[Kwant, on bands from HSE06 with spin-orbit coupling] tetragonal double perovskite Sr₂GaSbO₆ (remark: or more): tunnelling resistance at zero bias = 5 log₁₀ of Ω cm²
[Kwant, on bands from HSE06 with spin-orbit coupling] ilmenite NaBiO3 in R-3 (remark: or more, for an indirect gap, without phonons): tunnelling resistance at zero bias = 5 log₁₀ of Ω cm²